First-principles data

half-Heusler LiAlSi
functional: DFT (r2SCAN)
theoretical density: 1.99 g/cm3
E_compound − E_competing phases: -115 meV/atom
cohesive energy (E_coh): 3.53 eV per atom

intermetallic KNaPt5Cu2 (R-3m, No. 166)
functional: DFT (r2SCAN)
theoretical density: 12.36 g/cm3
cohesive energy (E_coh): 4.49 eV per atom
DOS at the Fermi level: 0.44 per eV per atom

Cs4SnF6 (Cm)
functional: rVV10
theoretical density: 4.66 g/cm3

thallium iridium chloride (TlIrCl6) (R-3m, No. 166)
functional: rev-vdW-DF2
theoretical density: 4.25 g/cm3
E_compound − E_competing phases: 41 meV/atom

Ta2CP (P63/mmc)
functional: DFT (r2SCAN)
theoretical density: 12.47 g/cm3
cohesive energy (E_coh): 7.56 eV per atom
DOS at the Fermi level: 0.29 per eV per atom

intermetallic Pt2MnAl (I4/mmm, No. 139)
functional: DFT-PBE
theoretical density: 13.20 g/cm3
E_compound − E_competing phases: 59 meV/atom
cohesive energy (E_coh): 5.30 eV per atom
DOS at the Fermi level: 0.29 per eV per atom

manganese iron platinum nitride (MnFe6PtN2) (Fm-3m, No. 225)
functional: DFT (r2SCAN)
theoretical density: 9.02 g/cm3
E_compound − E_competing phases: 97 meV/atom
cohesive energy (E_coh): 4.79 eV per atom
DOS at the Fermi level: 0.64 per eV per atom

manganese tungsten oxide (MnWO4) (P6_3mc, No. 186)
functional: DFT-PBE
theoretical density: 3.03 g/cm3
E_compound − E_competing phases: -33 meV/atom
cohesive energy (E_coh): 6.10 eV per atom
lab value: MnWO4 (monoclinic, P2/c): density = 7.2 g/cm³ (298 K)

rubidium bismuth bromide (Rb3Bi2Br9) (R3, No. 146)
functional: DFT (r2SCAN)
theoretical density: 3.97 g/cm3
E_compound − E_competing phases: 43 meV/atom
cohesive energy (E_coh): 2.69 eV per atom
lab value: Rb3Bi2Br9 (phase not stated): density = 4.51 g/cm³ (single crystal)

CsCu2Cl3 (Cmcm)
functional: DFT-PBE
theoretical density: 3.55 g/cm3
E_compound − E_competing phases: -4 meV/atom
cohesive energy (E_coh): 3.00 eV per atom

copper zinc gallium selenide (CuZn2GaSe4) (I-4, No. 82)
functional: DFT (r2SCAN)
theoretical density: 5.41 g/cm3
E_compound − E_competing phases: 6 meV/atom
cohesive energy (E_coh): 3.18 eV per atom

nickel vanadium oxide (NiVO4) (Cmcm, No. 63)
functional: PBE+U
theoretical density: 3.96 g/cm3
DOS at the Fermi level: 0.48 per eV per atom